Simulation summary

At the r2SCAN+U level, TlCu3O2 (P-3m1) shows a G-modulus of 8 GPa and an elastic modulus of 20 GPa.
At the DFT (r2SCAN) level, monoclinic YAgW$_{2}$O$_{8}$ (C2/m) (at 300 K) shows a lattice thermal conductivity (k$_{L}$) of 1.3 W/(m·K), a k$_{L}$ (no isotope scattering) of 1.3 W/(m·K), a κ$_{L}$ at 100 nm grain size of 1.2 W/(m·K), a thermal diffusivity α (lattice only) of 0.52 mm²/s, a ρc_v of 2.48 MJ/(m³ K) and an anharmonic phonon line width in % of frequency (heat-capacity-weighted average) of 3.7.
According to hybrid DFT (HSE06), Al on Si's site next to Hf on Si's site in beta-Si3N4 (P63/m) (remark: some electrons of Al_Si–Hf_Si(-3) may be the host's own; some electrons of Hf_Si(-2) may be the host's own) has an E$_{b}$ (> 0 is attractive) for E$_{F}$ at the CBM of -0.83 eV.
According to DFT (r2SCAN), tetragonal BaRhIrP$_{2}$ (I$\bar{4}$m2) has a N(E$_{F}$) including spin-orbit coupling of 0.50 per eV per atom.
At the AMSET without the carriers' screening of phonons (r2SCAN's bands fitted to HSE06's, with spin-orbit coupling) level, monoclinic BiInS$_{3}$ (P2$_{1}$/m) shows an electron mobility at 600 K (AMSET) of 18 cm²/(V s), an AMSET power factor at 600 K and optimal electron doping of 3.1 μW/(cm K²), a Seebeck coefficient calculated with AMSET at 600 K and an electron concentration of 10¹⁹ cm⁻³ of -284 μV K⁻¹, a maximum figure of merit zT under electron doping at 600 K using an assumed lattice thermal conductivity of 0.17, an AMSET electron mobility along the second-best axis at 600 K of 15 cm²/(V s) and a 1/τ$_{POP}$ (electrons, pure crystal, 600 K) of 195.1 per ps.
According to r2SCAN and HSE06, monoclinic Gd$_{3}$(BO$_{3}$)$_{2}$F$_{3}$ (C2/c) has a largest ω$_{LO}$ among the polar modes of 1402 cm^-1.
At the r2SCAN+rVV10 with HSE06 band edges level, Sn incorporated on the In sublattice in tetragonal CuInTe$_{2}$ (I$\bar{4}$2d) (in the growth that favours it most) shows a formation energy with the Fermi level at midgap of 0.59 eV.
At the DFT (r2SCAN) level, ZrF4 (I41/amd) shows an electron DOS mass m$_{de}$ of 13 m₀, an effective density of states for electrons at T = 300 K of 1.1e+21 cm^-3, a ΔE to next CB of 0.29 eV, a hole effective mass m$_{h}$* of 2.8 m₀, a valence-band density-of-states effective mass of 3.8 m₀ and an effective valence band density of states (300 K) of 1.9e+20 cm^-3.
According to r2SCAN with HSE06 band edges, Ga vacancy in GaAl3N4 (Pmn21) (in the growth that favours it most) has a formation energy with the Fermi level at midgap of 6.56 eV.
According to r2SCAN+rVV10, monoclinic C$_{9}$H$_{7}$NS$_{2}$ (P2$_{1}$/c) has a b-axis hole mass m$_{h}$,b of 15 m₀, a hole effective mass at 30° from the normal to the bc plane of 19 m₀ and a hole mass 11° off [10$\bar{1}$] of 28 m₀.
According to r2SCAN+rVV10, monoclinic OsBr$_{2}$Cl$_{6}$ (P2$_{1}$/c) has a formation energy of -0.4 eV atom⁻¹.
According to DFT (r2SCAN), forsterite (Mg$_{2}$SiO$_{4}$) (at 300 K) has a lattice contribution to the thermal conductivity parallel to a of 6.6 W/(m·K), a lattice thermal conductivity along the b axis of 12 W/(m·K) and a κ$_{ph}$ ∥ c of 14 W/(m·K). In experiments on it, the thermal conductivity is 5.03 W/(m K) (forsterite, 293 K) and the thermal conductivity is 5.15 W/(m K) (forsterite, 295 K).
According to r2SCAN+U, EuMg3Ge3 (Cmcm) has a mean atomic spin moment of europium including its induced spin density of 7.05 μ_B.
At the HSE06 + SOC level, Cd0.9375Mg0.0625S/MgSe on InP(001) shows an electron barrier from the first layer into the second layer of 1.143 eV, a hole barrier from the first layer into the second layer of 0.178 eV, a computed E$_{g}$(first layer) of 2.203 eV and a computed E$_{g}$(second layer) of 3.524 eV.
At the DFT (r2SCAN) level, CuNiCoS₄ (#74) shows a CIELAB lightness of 74, a color coordinate a* of -3, a CIELAB b* of -1 and a CIELAB chroma of 3.
At the r2SCAN+rVV10 level, Rb2Ag2PuSe4 (C2/m) shows an absolute value of the spin moment μ$_{S}$ at the Pu site (SOC included) of 4.10 μ_B.
According to DFT (r2SCAN), monoclinic Ca$_{3}$Au$_{2}$Sn$_{2}$ (C2/m) has a formation energy of -0.8 eV atom⁻¹.
According to r2SCAN+rVV10, orthorhombic CsLaCdS$_{3}$ (Cmcm) has an effective mass of electrons along the crystallographic a axis of 0.30 m₀, a m$_{e}$* along c of 0.35 m₀ and a b-axis electron effective mass of 0.56 m₀.
According to DFT (r2SCAN), a (211)-oriented cubic Laves phase GdAl$_{2}$ surface has a γ$_{surf}$ of 1.4 J/m2.
According to hybrid DFT (HSE06), hexagonal BaSr$_{2}$In$_{6}$O$_{12}$ (P$\bar{6}$) has a computed energy band gap of 3.5 eV.
According to DFT (r2SCAN), tetragonal Nb$_{5}$Mo$_{4}$Ir (P4/mmm) has a NN Nb–Mo separation of 2.75 angstrom and a NN Nb–Ir separation of 2.79 angstrom.
According to hybrid DFT (HSE06), monoclinic NbMn$_{2}$P$_{12}$ (C2/c) has a computed energy band gap of 1.0 eV.
According to hybrid DFT (HSE06), orthorhombic Rb$_{2}$KCo$_{2}$F$_{7}$ (Imm2) has a computed min. direct gap of 5.11 eV.
At the r2SCAN+rVV10 with HSE06 band edges level, MoSeS on MoTe2 (remark: this method failed a lab check: barrier for holes) shows a hole barrier from the bottom layer into the top layer of 1.14 eV.